DFT results

Q: What does r²SCAN+rVV10 give for ScSe(100) with a ScS(100) overlayer?
A: The separation work is 0.553 J m-2, the shortest distance across the interface is 2.85 Å and the contact potential difference Φ(ScS) − Φ(ScSe) is -0.210 eV.

Q: What does r²SCAN+rVV10 give for ZnWO₄(010) with a BeS(100) overlayer?
A: The separation work is 1.52 J m-2, the shortest distance across the interface is 1.70 Å and the interfacial dipole shift is 0.73 eV.

Task: estimate the r²SCAN+rVV10 result for Bi(0001) on ZrO2(−111) (baddeleyite structure) (remark: this method failed a lab check: a work of adhesion's change between two substrates).
Answer: ideal work of separation (W_sep) 0.37 J m-2, work of adhesion W_ad (at most 2γ_metal) 0.37 J m-2 and equilibrium contact angle 79 deg

Task: estimate the r²SCAN+rVV10 result for ZrTe(101̄0) with an Ir(100) overlayer.
Answer: separation work 2.39 J m-2, shortest distance across the interface 2.62 Å and contact potential difference Φ(Ir) − Φ(ZrTe) 1.06 eV

Q: What does r²SCAN+rVV10 give for hexagonal NbN(101̄0) with an Al(111) overlayer?
A: The separation work is 2.11 J m-2, the shortest distance across the interface is 1.88 Å and the contact potential difference Φ(Al) − Φ(NbN) is -1.47 eV.

Q: What does r²SCAN+rVV10 give for AgCl(111) with a V₂AlC(0001) overlayer (remark: this method failed a lab check: work of separation)?
A: The separation work is 2.57 J m-2.

Q: What does r²SCAN+rVV10 give for Si₂N₂O(110) with a B₆O(0001) overlayer?
A: The separation work is 2.78 J m-2, the shortest distance across the interface is 1.50 Å and the interfacial dipole shift is 0.25 eV.

Q: What does r²SCAN+rVV10 give for Pm-3m PdCu3(100) on R-3m NaN3(01-12) (remark: this method failed a lab check: work of separation)?
A: The separation work is 0.579 J m-2.

Task: estimate the r²SCAN+rVV10 result for Ag(111) in contact with rutile-type SiO₂(110) (remark: this method failed a lab check: a work of adhesion's change between two substrates).
Answer: ideal work of separation (W_sep) 0.690 J m-2, work of adhesion W_ad (at most 2γ_metal) 0.694 J m-2 and equilibrium contact angle 116 deg
Experimentally, Ag on SiO2 has a work of adhesion of 0.174 J/m² (1373 K, liquid metal, in He-5%H2, sessile drop).

Q: What does r²SCAN+rVV10 give for Ir(100) with a Pd₃S(001) overlayer, lattice match 2?
A: The separation work is 3.49 J m-2 and the shortest distance across the interface is 2.61 Å.

Q: What does r²SCAN+rVV10 give for Ni(001) in contact with tungsten carbide-type TaN(101̄0)?
A: The ideal work of separation (W_sep) is 3.05 J m-2, the work of adhesion W_ad (at most 2γ_metal) is 3.05 J m-2, the equilibrium contact angle is 87.4 deg and the vertical distance across the interface is 1.82 Å.

Task: estimate the r²SCAN+rVV10 result for cubic CdSe(110) with an InGaSb₂(112) [zincblende (110)] overlayer, lattice match 2.
Answer: separation work 1.03 J m-2, minimum film–substrate interatomic distance 2.50 Å and potential step due to the interface dipole -0.29 eV

Task: estimate the r²SCAN+rVV10 result for BaGeO₃(001) with a MgO(100) overlayer.
Answer: separation work 0.689 J m-2, shortest distance across the interface 2.10 Å and interfacial dipole shift 0.864 eV

Q: What does r²SCAN+rVV10 give for SrTe(100) with a MoB₂(101̄1) overlayer (remark: this method failed a lab check: work of separation)?
A: The separation work is 1.30 J m-2.

Task: estimate the r²SCAN+rVV10 result for P6/mmm VB2(10-12) on Fd-3m ScNi2(100).
Answer: separation work 4.03 J m-2, shortest distance across the interface 1.94 Å and contact potential difference Φ(VB₂) − Φ(ScNi₂) 0.75 eV

Task: estimate the r²SCAN+rVV10 result for HoTl(100) with a NbO(100) overlayer.
Answer: separation work 2.56 J m-2, shortest distance across the interface 2.46 Å and contact potential difference Φ(NbO) − Φ(HoTl) -0.381 eV

Task: estimate the r²SCAN+rVV10 result for InGaSb₂(001) [zincblende (100)] with a Te(101̄0) overlayer.
Answer: separation work 0.60 J m-2, shortest distance across the interface 2.83 Å and interfacial dipole shift 0.43 eV

Q: What does r²SCAN+rVV10 give for Fm-3m Ag(110) on P-1 In4Sn3O12(001) (remark: this method failed a lab check: work of separation)?
A: The separation work is 1.23 J m-2.

Task: estimate the r²SCAN+rVV10 result for Cr₂AlC(0001) with a V₃Sn(110) overlayer.
Answer: separation work 5.23 J m-2, shortest distance across the interface 2.12 Å and contact potential difference Φ(V₃Sn) − Φ(Cr₂AlC) -0.90 eV

Task: estimate the r²SCAN+rVV10 result for cubic CdS(110) with a Ca₂Nb₂O₇(110) overlayer.
Answer: separation work 0.40 J m-2, shortest distance across the interface 2.29 Å and interfacial dipole shift -0.38 eV

Q: What does r²SCAN+rVV10 give for cubic CdS(110) with a Ca₂SnO₄(010) overlayer?
A: The separation work is 1.47 J m-2, the shortest distance across the interface is 2.22 Å and the interfacial dipole shift is -2.36 eV.

Task: estimate the r²SCAN+rVV10 result for Sb(0001) in contact with LaGaO₃(120) (remark: this method failed a lab check: a work of adhesion's change between two substrates).
Answer: ideal work of separation (W_sep) 0.41 J m-2 and work of adhesion W_ad (at most 2γ_metal) 0.41 J m-2

Q: What does r²SCAN+rVV10 give for Pm-3m Ti3AlC(100) on Pm-3m BaZrO3(100) (remark: this method failed a lab check: work of separation)?
A: The separation work is 3.22 J m-2.

Task: estimate the r²SCAN+rVV10 result for Pt₃Ge₂(001) with a Pt(111) overlayer.
Answer: separation work 2.92 J m-2, shortest distance across the interface 2.35 Å and contact potential difference Φ(Pt) − Φ(Pt₃Ge₂) 0.95 eV

Q: What does r²SCAN+rVV10 give for LaYO₃(100) with an IrAs₃(110) overlayer?
A: The separation work is 1.24 J m-2, the shortest distance across the interface is 1.92 Å and the interfacial dipole shift is 0.72 eV.

Q: What does r²SCAN+rVV10 give for KSmS₂(0001) with a Zr₅Ge₃(0001) overlayer (remark: this method failed a lab check: work of separation)?
A: The separation work is 0.905 J m-2.

Q: What does r²SCAN+rVV10 give for Ca₃PN(110) with a hexagonal C(0001) overlayer (remark: this method failed a lab check: work of separation)?
A: The separation work is 0.559 J m-2.

Task: estimate the r²SCAN+rVV10 result for CoGa₃(100) with a PtSe₂(0001) overlayer.
Answer: separation work 0.882 J m-2, shortest distance across the interface 2.30 Å and contact potential difference Φ(PtSe₂) − Φ(CoGa₃) 0.734 eV

Task: estimate the r²SCAN+rVV10 result for P-4m2 AlInAs2(100) [zincblende (110)] on P63/mmc BN(0001).
Answer: separation work 0.25 J m-2, shortest distance across the interface 3.47 Å and interfacial dipole shift 0.19 eV

Task: estimate the r²SCAN+rVV10 result for Ni(001) in contact with Pt₂Si(112) (remark: this method failed its lab check).
Answer: ideal work of separation (W_sep) 3.78 J m-2, work of adhesion W_ad (at most 2γ_metal) 3.78 J m-2 and equilibrium contact angle 73 deg

Q: What does r²SCAN+rVV10 give for Cu₂ZnGeSe₄(001) with a Fe(100) overlayer (remark: this method failed a lab check: work of separation)?
A: The separation work is 1.80 J m-2.

Task: estimate the r²SCAN+rVV10 result for Li(110) on KBr(110) (rock salt structure) (remark: this method failed a lab check: a work of adhesion's change between two substrates).
Answer: ideal work of separation (W_sep) 0.34 J m-2, work of adhesion W_ad (at most 2γ_metal) 0.34 J m-2 and equilibrium contact angle 112 deg